Computed values

| formula | symmetry | theory | result |
|---|---|---|---|
| cubic Sc$_{2}$PdAg | Fm$\bar{3}$m | r2SCAN+rVV10+SOC | volume of the conventional unit cell 297.6 Å³; number of formula units Z 4; volume per atom 18.60 Å³ |
| monoclinic K$_{2}$Zn$_{2}$O$_{3}$ | P2$_{1}$/c | DFT-r2SCAN | unit-cell volume (Z = 2) 207.1 Å³ |